First-principles data

formula  symmetry  functional  contrast of the mask's dense lines [%]  mask's difference in best focus between two pitches [nm]
Hf2ZrPb  Cmcm  Meep, on r2SCAN  92.5  9.7
HgTl2In  Cmmm, No. 65  Meep, on r2SCAN  95.3  20.6